Calculated properties

With r2SCAN with spin–orbit coupling, we obtain for holes in Ba2HfSe2S2 (I4/mmm) (remark: The undoped crystal's own electrons and holes change the coefficient by 10 μV/K or more up to 10¹⁹ per cm³ at 900 K, and the second set's often at heavier doping and lower temperature too. Those values hang on the gap, and on giving electrons and holes the same relaxation time. r2SCAN usually makes a gap too narrow. HSE06 gives these bands a gap of 1.27 eV) a thermoelectric power at room temperature and a carrier density of 1e+18 cm⁻³ of 492 uV/K, a thermoelectric power at room temperature and a carrier density of 1e+19 cm⁻³ of 302 uV/K, a thermoelectric power at room temperature and a carrier density of 1e+20 cm⁻³ of 162 uV/K and a thermoelectric power at room temperature and a carrier density of 1e+21 cm⁻³ of 75 uV/K.
Calculations on Cu7Ag (No. 69) with r2SCAN yield a ΔE_f of 0.06 eV/atom.
Calculations on Rb2LiCoCl6 (No. 164) with PET-OMat-S (machine-learned potential) yield a C44 of 0.95 GPa, a Poisson's ratio (Voigt–Reuss–Hill average) of 0.323, an isotropic aggregate V_P of 2.348 km/s, a transverse sound velocity v_t of the polycrystalline aggregate of 1.201 km/s and a Debye temperature from elastic constants of 134.5 K.
Calculations on Al5O6(BO3) (Cmc21) with r2SCAN yield a √⟨u²⟩ per Cartesian component for Al at 298 K of 0.061 angstrom, a √⟨u²⟩ per Cartesian component for B at 298 K of 0.066 angstrom and a √⟨u²⟩ per Cartesian component for O at 298 K of 0.074 angstrom.
With r2SCAN, we obtain for LiCaAlSi2 (I-4m2) an Al 3p orbital occupancy per atom of 2.3, an occupied Al 3p band center relative to the Fermi level of -4.27 eV, a Si 3p orbital occupancy per atom of 3.5 and an occupied Si 3p band center relative to the Fermi level of -3.19 eV.
Calculations on MgZr2 (No. 166) with r2SCAN yield a G of 45.0 GPa, an elastic modulus (E) of 112 GPa, a Poisson ratio (ν) of 0.24, a D_calc of 4.87 g cm⁻³, a bulk modulus −V(∂P/∂V) of 71.9 GPa and a universal anisotropy index (5G_V/G_R + K_V/K_R − 6) of 0.06.
Calculations on ZnCoF6 (No. 163) with r2SCAN+U yield a mean atomic spin moment of cobalt including its induced spin density of 1 μ_B.
With r2SCAN, we obtain for Ag3Zn2Al3 (No. 2) a stiffness coefficient c11 of 178 GPa, a stiffness coefficient c12 of 79.7 GPa, a stiffness coefficient c13 of 54.9 GPa, a stiffness coefficient c22 of 126 GPa, a stiffness coefficient c23 of 91.2 GPa and a stiffness coefficient c33 of 119 GPa.